MnCoNi [P3m1, trigonal]; MEAM (force field); volume of the conventional unit cell (Z = 1): 34.16 Å³; volume per atom: 11.39 Å³
KCuThS3 [Cmcm]; r2SCAN; unit cell volume: 602.9 Å³; number of atoms in the cell: 24